Simulation summary

Calculations on rhodium dissolved at low concentration in CsCl-type ruthenium monosilicide (space group Pm3̄m, cubic) with r²SCAN (remark: it replaces Ru) yield a dissolution enthalpy under solute-saturated conditions of 0.73 eV and a solute misfit volume of 1.3 Å³ per solute atom.

Calculations on manganese dissolved at low concentration in rock-salt scandium monoselenide (space group Fm3̄m, cubic) with r²SCAN (remark: it replaces Se) yield a dissolution enthalpy under solute-saturated conditions of 0.62 eV and a solute misfit volume of 7.4 Å³ per solute atom.

With r²SCAN, we obtain for aluminum dissolved at low concentration in WC-type molybdenum mononitride (remark: it replaces Mo) a dissolution enthalpy under solute-saturated conditions of 1.18 eV and a solute misfit volume of -2.7 Å³ per solute atom.

With r²SCAN, we obtain for aluminum dissolved at low concentration in D019 Mn₃Ge (remark: it replaces Ge) a dissolution enthalpy under solute-saturated conditions of -0.07 eV and a solute misfit volume of 0.5 Å³ per solute atom.

With r²SCAN, we obtain for copper dissolved at low concentration in In1 La2 Ni2 (space group Pbam, orthorhombic) (remark: it replaces Ni) a dissolution enthalpy under solute-saturated conditions of -0.04 eV and a solute misfit volume of 3.7 Å³ per solute atom.

Calculations on copper dissolved at low concentration in N3 O1 Ti4 (space group Pm3̄m, cubic) with r²SCAN (remark: it replaces Ti) yield a dissolution enthalpy under solute-saturated conditions of 2.65 eV and a solute misfit volume of 0.3 Å³ per solute atom.